Computed values

crystal & space group & theory & result \\
\hline
NiMn3P2 & Pmc21 & r²SCAN & maximum ρλ over the transport axes 199 ×10⁻¹⁶ Ω m²; degree of spin polarization of the current 69 % \\
Ga4Mg3Ca2 & Cmce & r²SCAN & maximum ρλ over the transport axes 34.3 ×10⁻¹⁶ Ω m² \\